Calculated properties

BiSb3Se2Te4 (Cm), 2D form, 2L
functional: PBE+D4
remark: doubtful
surface electron affinity: 4.42 eV

Cd2SSe (P3m1), (11-20) surface, 4.3 Å film
functional: HSE06@PBE
surface electron affinity: 3.60 eV